Computed values

Sc3RhGa5 (Amm2) / r²SCAN / field gradient Vzz (Rh): 1.69 ×10²¹ V/m² / field gradient's asymmetry (Rh): 0.13